Computed values

Crystal	Space group	Case	Functional	Result
K5OBr2Cl	Immm	-	r2SCAN+rVV10	density of states effective mass for electrons 0.44 m0; conduction-band effective DOS at 300 K 7.2e+18 cm⁻³; energy of the next conduction band above the lowest one 1.83 eV; effective hole mass 1.8 m0; density-of-states mass m_d* for holes 7.0 m0; effective density of states in the valence band at 300 K 4.6e+20 cm⁻³
Na2LaBiS4	P2/m	uniaxially strained by +1% along [100]	DD-r2SCANH	calculated bandgap energy 3.04 eV